First-principles data

CoCu4O5 (P3m1) by PET-OMat-S (machine-learned potential) -> unit cell volume 233.6 Å³, number of atoms in the cell 20
InGaAlSb3 (Imm2) by vdW-DF-cx -> unit-cell volume (Z = 2) 378.9 Å³
Ni2Sn (P63/mmc) by r2SCAN meta-GGA -> unit cell volume 81.90 Å³, number of formula units Z 2
HfTi2S5Se (P3m1) by r2SCAN+D3(BJ) -> volume of the unit cell (Z = 1) 186.1 Å³
ordered BaPt2As0.25P0.75 (C222) by PET-MAD-S 1.6 (machine-learned potential) -> unit-cell volume 855.6 Å³, number of atoms in the cell 32
K4Mg2PbSn (Amm2) by r2SCAN meta-GGA -> unit-cell volume (Z = 2) 632.8 Å³, volume per atom 39.55 Å³
ScBN2 (Pmma) by rev-vdW-DF2 -> unit cell volume (8 atoms) 79.96 Å³
alpha-CaB4O7 by vdW-DF-cx -> cell volume V 946.6 Å³, number of formula units Z 8
Cs4Sn4Br5Cl7 (Pm) by Hartree-Fock -> unit cell volume 835.3 Å³, number of atoms in the cell 20
LuGeO3Cl (C2/m) by HSE06 hybrid DFT -> cell volume 336.7 Å³, number of atoms in the cell 24
HfGeO4 (P21/m) by DFT (PBEsol) -> volume of the unit cell 132.5 Å³, number of formula units Z 2
tetragonal SrSnO3 by PBEsol+U -> unit cell volume (20 atoms) 269.1 Å³